Within r2SCAN+SOC, hole-type charge carriers in lead(IV) sulfide (PbS2) (space group I4/mcm) (remark: The undoped crystal's own electrons and holes change the coefficient by 10 μV/K or more up to 10¹⁸ per cm³ at 300 K, up to 10¹⁹ at 600 K and up to 10¹⁹ at 900 K, and the second set's often at heavier doping and lower temperature too. Those values, of which some even have their sign reversed, hang on the gap, and on giving electrons and holes the same relaxation time. r2SCAN usually makes a gap too narrow. HSE06 gives these bands a gap of 0.25 eV) is found to have a Seebeck coefficient at 300 K and a carrier concentration of 1e+18 cm⁻³ of 15 μV/K, a Seebeck coefficient at 300 K and a carrier concentration of 1e+19 cm⁻³ of 100 μV/K and a Seebeck coefficient at 300 K and a carrier concentration of 1e+20 cm⁻³ of 25 μV/K.
the Ca-Rh-Ga compound CaRh3Ga2 (space group P6/mmm) (in the unit cell of LaRh3Ga2) was studied in LDA (VWN), where its theoretical energy gap equals 0.00 eV.
the copper manganese gallium oxide CuMnGaO4 (space group P4_122) was studied in r2SCAN+U, where its μ_Cu equals -0.17 Bohr magnetons and its μ_Mn equals 2.92 Bohr magnetons.
Within r2SCAN, CdZn4SeTe4 (space group Imm2) is found to have a theoretical smallest direct gap of 1.525 eV.
the radium vanadium sulfide Ra2VS4 (space group P2_1/m) was studied in r2SCAN+rVV10 shifted to the HSE06 gap, where its theoretical E_onset − Eg equals 0.07 eV, its threshold energy for direct absorption of 10 per micrometer equals 3.70 eV, its absorption coefficient at 589 nm from direct transitions equals 2.3 per μm and its photovoltaic efficiency limit of a 0.5 μm film from direct optical transitions equals 16.9 %.
Within HSE06+SOC, Cu2CdGeTe3Se (space group Cm) is found to have an undoped Seebeck coefficient at 300 K in the density-of-states scattering model of -579 μV/K, an undoped Seebeck coefficient at 600 K in the density-of-states scattering model of -369 μV/K and an undoped Seebeck coefficient at 900 K in the density-of-states scattering model of -268 μV/K.
Within r2SCAN, LiYP4O12 (space group C2/c) is found to have a shear modulus μ of 37.5 GPa, a Young's modulus (Y) of 93.2 GPa, a ν of 0.24, a density ρ of 3.09 g/cc, a hydrostatic bulk modulus of 58.8 GPa and a universal anisotropy index (5G_V/GR + KV/KR − 6) of 0.62. As measured, it has a density of 3.106 g/cm³ (single crystal, 298 K, single-crystal X-ray diffraction).
Within r2SCAN+U, Bi2CoSbO8 (space group Cmmm) is found to have a formation energy per atom of -1.27 eV/atom.
rock-salt SrS (space group Fm-3m) was studied in r2SCAN+D4 (remark: without LO-TO splitting), where its top zone-centre optical mode equals 188 cm-1. When SrS (Fm-3m) is measured, the zone-centre TO phonon is 194 cm⁻¹ (NaCl type).
Within r2SCAN, ZrPd5 (space group Cmmm) is found to have an average Zr Bader charge of 1.84 e and an average Pd Bader charge of -0.37 e.
Within r2SCAN+SOC, conduction-band electrons in strontium calcium oxide Sr2CaO3 (space group Fddd) is found to have a Seebeck coefficient at 900 K and a carrier concentration of 1e+18 cm⁻³ of -662 μV/K, a Seebeck coefficient at 900 K and a carrier concentration of 1e+19 cm⁻³ of -464 μV/K, a Seebeck coefficient at 900 K and a carrier concentration of 1e+20 cm⁻³ of -270 μV/K and a Seebeck coefficient at 900 K and a carrier concentration of 1e+21 cm⁻³ of -98 μV/K.
A neutral Ga-on-S antisite (site 3 of 3) in Ga2TeS (space group Cm) (36-atom cell, from the pure elements) was studied in SevenNet-l3i5+D3(BJ) (machine-learned potential), where its formation energy E_f equals 2.08 eV.